crystal & functional & change in E$_{vac}$ after adding the 2D layer [eV] \\
\hline
Cd(10$\bar{1}$0) contact to single-layer PdSe$_{2}$ & r²SCAN+rVV10 & 0.420 \\